DFT results

* rhombohedral AlPb (R-3m): PET-OMat-S (machine-learned potential) unit cell volume (hexagonal axes) 154.9 Å³, number of atoms in the cell 6, volume per atom 25.81 Å³
* trigonal NaRbTeBr6 (P312): PBEsol unit cell volume 344.0 Å³, number of atoms in the cell 9
* CaTiO2Te (P3m1): PBE unit cell volume (Z = 1) 83.80 Å³
* monoclinic Pt4GeSi3 (Pm): LDA unit cell volume 120.6 Å³, number of formula units Z 1, volume per atom 15.07 Å³
* rhombohedral Al2SeS (R3m): LDA unit cell volume (hexagonal axes) 269.1 Å³, number of atoms in the cell 12
* rhombohedral Al3GaPAs3 (R3m): SevenNet-l3i5 (machine-learned potential) unit cell volume (hexagonal axes) 547.3 Å³, number of formula units Z 3, volume per atom 22.80 Å³
* HfNbC2 (R-3m): r2SCAN unit cell volume (hexagonal axes, 12 atoms) 141.7 Å³
* olivine-type CoCaSiO4: PBE+U unit cell volume (28 atoms) 352.2 Å³